First-principles data

[r2SCAN+U] K3Np(PO4)2 (P21/m): calculated minimum direct energy gap = 2.92 eV, calculated band gap with SOC = 2.74 eV
[DFT-HSE06] Cu2HfTe3 (C2/m): calculated minimum direct energy gap = 0.79 eV, calculated band gap with SOC = 0.40 eV, calculated Eg^dir (with SOC) = 0.66 eV
[DFT-HSE06] Cr2N (Pbcn): calculated minimum direct energy gap = 0.82 eV
[DFT-HSE06] Rb2KCoH6 (Fm-3m): calculated minimum direct energy gap = 4.41 eV, calculated band gap with SOC = 4.34 eV
[DFT-HSE06] Na2Ni(NH3)2(NH2)4 (I4/m): calculated minimum direct energy gap = 3.60 eV, calculated band gap with SOC = 3.56 eV
[DFT-HSE06] BaCaGdBiO6 (P-1): calculated minimum direct energy gap = 3.78 eV
[DFT-HSE06] MgGaAlO4 (P4122): calculated minimum direct energy gap = 5.94 eV, calculated band gap with SOC = 5.90 eV
[DFT-HSE06] BiGeTe3 (P-31m): calculated minimum direct energy gap = 0.76 eV, calculated band gap with SOC = 0.08 eV, calculated Eg^dir (with SOC) = 0.08 eV
[r2SCAN+rVV10] C6H8NNaO5 (Ima2): calculated minimum direct energy gap = 2.15 eV
[DFT-HSE06] K2MgPuO6 (Fm-3m): calculated minimum direct energy gap = 2.21 eV, calculated band gap with SOC = 1.85 eV, calculated Eg^dir (with SOC) = 1.86 eV
[DFT-HSE06] SrHfN2 (P4/nmm): calculated minimum direct energy gap = 2.60 eV
[DFT-HSE06] CsGdMgS3 (Cmcm): calculated minimum direct energy gap = 3.90 eV